Computed values

Pd₂Sn₃ (space group P6₃/mmc) by r²SCAN → total spin moment 0.00 μB/formula unit
NaNi₄₇Cu₁₆ (space group I4/mmm) by r²SCAN → net magnetic moment 27.03 μB per formula unit
Lu₂PdN₂ (space group I4/mmm) by r²SCAN → total magnetic moment 0.00 μB/formula unit
Tl₂Ag₂PuSe₄ (space group C2/m) by r2SCAN+rVV10 → net magnetic moment 0.00 μB/formula unit
Mg₅Zn₆ (space group Cmmm) by r²SCAN → total magnetic moment per formula unit 0.00 μB
YbHfO₃ (space group Pnma) by r²SCAN → total spin moment 0.00 μB/formula unit
Ga2SiTe5 (space group P43) by r2SCAN+rVV10 → net magnetic moment 0.00 μB per formula unit
MnFe2Rh (space group I4/mmm) by BEEF-vdW (remark: doubtful: it relaxed to a cell whose proportions differ from the given one's by over 8%; another spin order may be lower) → total magnetic moment 9.27 μB/formula unit
GaBAs₂ (space group I4̄2d) by r2SCAN+rVV10 → magnetic moment 0.00 μB/formula unit
MnPtAgGe (space group F-43m) by LDA (remark: another spin order may be lower) → net magnetic moment 3.93 μB/formula unit
ScRuN (space group Pmma) by r²SCAN → total spin moment per formula unit 0.00 μB
SrPtHg₈ (space group P4/mmm) by r²SCAN → magnetic moment 0.00 μB/formula unit